Ca2IrSi (R3m) | r²SCAN+rVV10 | unscreened Drude plasma energy: 4.48 eV | unscreened plasma energy (minimum over polarisation directions): 2.95 eV | lowest plasmon energy: 8.85 eV | −ε1/ε2 at 633 nm: 0.18 | αs (opaque sample): 43 % | visible transmittance T_vis at a film thickness of 10 nm: 42 %
BaYZn4 (P6/mmm) | r2SCAN | unscreened Drude plasma energy: 3.16 eV | unscreened plasma energy (minimum over polarisation directions): 1.58 eV | lowest plasmon energy: 11.23 eV | −ε1/ε2 at 633 nm: 0.10 | αs (opaque sample): 43 % | visible transmittance T_vis at a film thickness of 10 nm: 34 %